Calculated properties

## KCuTe2 (space group P4/nmm)
r²SCAN results
net moment: 0.00 μB per atom

## HfPtCu (space group Cmcm)
r²SCAN results
net moment: 0.00 μB per atom

## Y5Pt3 (space group P63/mcm)
r²SCAN results
net moment: 0.00 μB per atom

## CsCoCl4 (space group F222)
r²SCAN+U results
net moment: 0.00 μB per atom

## Sc2Ru3Os (space group P63/mmc)
r²SCAN results
net moment: 0.00 μB per atom

## CdAu2O4 (space group I41/a)
r²SCAN results
net moment: 0.00 μB per atom

## KAgS (space group P4/nmm)
HSEsol results
net moment: 0.00 μB per atom

## GaTeCl (space group P3m1)
HSE06+D3 results
net moment: 0.00 μB per atom